First-principles data

r2SCAN+rVV10 gives NaCaNpBr6 (P-31c) a unit cell volume of 593.1 Å³, a number of formula units Z of 2 and a volume per atom of 32.95 Å³.
r2SCAN predicts that Co5Ta (C2/m, #12) has a cell volume V (12 atoms) of 141.0 Å³.
r2SCAN gives Ni2TmP2 (Pnma, #62) a cell volume V of 295.4 Å³ and a number of atoms in the cell of 20.
r2SCAN predicts that Ni13Tm4C4 (Cmmm, #65) has a volume of the unit cell (42 atoms) of 519.5 Å³.
CHGNet 0.3.0 (machine-learned potential) predicts that Hg2SeTe (R3m, #160) has a volume of the unit cell (hexagonal axes) of 402.8 Å³, a number of formula units Z of 3 and a volume per atom of 33.57 Å³.
r2SCAN predicts that Th2Os2Pb (Cmmm) has a unit-cell volume of 244.1 Å³ and a number of atoms in the cell of 10.
PBE gives Au9PtCr2Y6 (R-3, #148) a cell volume (hexagonal axes, 54 atoms) of 1144 Å³.
r2SCAN gives Al3Y5 (P6_3/mcm, #193) a cell volume (16 atoms) of 442.9 Å³.
r2SCAN predicts that FeThSi3 (I4mm, #107) has a unit-cell volume of 165.2 Å³ and a number of formula units Z of 2.
PBEsol gives Zn2CuMn (Pmmm, #47) a volume of the unit cell (4 atoms) of 50.02 Å³.
r2SCAN predicts that Sn2AgPd11Te4 (P4mm, #99) has a volume of the conventional unit cell (18 atoms) of 347.8 Å³.
PBE gives NiTh (P2_1/m, #11) a unit cell volume (Z = 6) of 259.3 Å³.
PET-OMat-S (machine-learned potential) predicts that Ga2Pd3Ti3B (Amm2, #38) has a cell volume V of 262.7 Å³ and a number of formula units Z of 2.
WC gives Ag2BaSe2 (I4/mmm, #139) a unit cell volume (Z = 2) of 243.7 Å³ and a volume per atom of 24.37 Å³.
LDA predicts that AlGa2InAs4 (P3m1, #156) has a volume of the conventional unit cell of 188.2 Å³, a number of formula units Z of 1 and a volume per atom of 23.52 Å³.
r2SCAN+D4 gives Ba2ZrS4 (I4/mmm) a conventional cell volume of 389.3 Å³ and a number of atoms in the cell of 14.
r2SCAN gives Na3PTe4 (I-43m) a unit cell volume of 490.1 Å³ and a number of atoms in the cell of 16.
MACE-MPA-0 (machine-learned potential) predicts that FeVC (P3m1, #156) has a volume of the conventional unit cell (Z = 1) of 29.89 Å³ and a volume per atom of 9.962 Å³.
PBE gives rock-salt ZrN (Fm-3m, #225) a unit cell volume of 96.33 Å³ and a number of atoms in the cell of 8.
r2SCAN predicts that AlZnPtSc (F-43m, #216) has a cell volume V (Z = 4) of 254.4 Å³ and a volume per atom of 15.90 Å³.
PET-OMat-S (machine-learned potential) predicts that AlMgAg2Sc4 (R-3m, #166) has a conventional cell volume (hexagonal axes) of 501.3 Å³ and a number of formula units Z of 3.
r2SCAN predicts that Gd3SbO3 (C2/m, #12) has a cell volume V of 540.4 Å³, a number of formula units Z of 4 and a volume per atom of 19.30 Å³.
PET-OMat-S (machine-learned potential) gives Hg3Pb4S6Se (R3m, #160) a conventional cell volume (hexagonal axes) of 1358 Å³ and a number of atoms in the cell of 42.
SCAN+rVV10 gives Mo5NbTi2 (I4/mmm, #139) a cell volume V of 251.1 Å³, a number of atoms in the cell of 16 and a volume per atom of 15.69 Å³.
BEEF-vdW gives orthorhombic W3Al2O12 a unit cell volume (Z = 4) of 1089 Å³.
PBEsol gives fergusonite NbYO4 a unit cell volume of 289.9 Å³ and a number of formula units Z of 4.
PBEsol predicts that ZrCaP2O8 (C2/m, #12) has a unit cell volume (24 atoms) of 316.0 Å³.
r2SCAN+rVV10 gives Ag2Te (P42_12, #90) a unit-cell volume of 151.8 Å³, a number of formula units Z of 2 and a volume per atom of 25.30 Å³.
r2SCAN predicts that Cu3BaP3 (Pm-3n, #223) has a cell volume (14 atoms) of 263.9 Å³ and a volume per atom of 18.85 Å³.
PBE gives Ni3PtGe2Si2 (Pm, #6) a cell volume V (Z = 1) of 110.3 Å³.
PBEsol predicts that CsSnI3 (P4/mbm) has a cell volume V of 454.9 Å³ and a number of atoms in the cell of 10.
HSE06+D3 predicts that NbSe2H (R3m, #160) has a unit-cell volume (hexagonal axes, Z = 3) of 198.9 Å³.